DFT results

Q: What does r2SCAN+rVV10 give for orthorhombic Y₄C₂Cl₅ (Immm, no. 71)?
A: The cell volume (Z = 2) is 460.0 Å³ and the volume per atom is 20.91 Å³.

Q: What does r²SCAN give for orthorhombic LiI (Cmcm, no. 63) (remark: doubtful)?
A: The cell volume (Z = 4) is 247.7 Å³.

Task: estimate the rVV10 result for C6H6S6 (P21/c).
Answer: cell volume 479.7 Å³, number of formula units Z 2 and volume per atom 13.32 Å³

Q: What does r²SCAN give for tetragonal TiPt₂ (I4/mmm, no. 139)?
A: The cell volume is 93.42 Å³ and the number of atoms in the cell is 6.